According to r2SCAN, a (01-12)-oriented surface of Zr7NbMo (R3, No. 146) has a specific surface energy of 1.81 J/m^2.
According to r2SCAN, CaCoSi2 (P21/m, No. 11) has a bulk modulus B of 111 GPa.
According to r2SCAN with spin–orbit coupling, CsTl2Sc3F12 (R-3m, No. 166) has a magnitude of the valence-band spin splitting of 0.00 meV, a coefficient α of the SOC-induced valence-band spin splitting of 0.00 eV Å, a SOC-induced conduction-band spin splitting of 0.00 meV and a CB spin-splitting coefficient α of 0.00 eV Å.
At the r2SCAN+rVV10 with HSE06 band edges level, an Im-3m Cs(110)/F-43m GaP(110) stack (remark: this method failed a lab check: a barrier's change between two metals on one substrate) shows a Schottky barrier Φ_n of 0.932 eV and a Schottky barrier Φ_p of 1.28 eV. When Cs on GaP is measured, the Schottky barrier for electrons is 0.93 eV (single crystal, (110) face, photoemission spectroscopy) and the Schottky barrier for holes is 1.34 eV (single crystal, (110) face, photoemission spectroscopy).
At the r2SCAN level, Sm2ZrS5 (Pnma, No. 62) shows an atomic volume of 21.1 Å³/atom.
At the HSE06+D3 level, Ge2TeI2 (R-3m) shows a magnetic moment per atom of 0.00 μ_B/atom.
According to r2SCAN, CsCl-type GdAl (Pm-3m) has a density of states at the Fermi level of 0.20 per eV per atom.
At the r2SCAN level, K2Cu2MgSe4 (C2/m, No. 12) shows an atomic volume of 23.6 Å³/atom.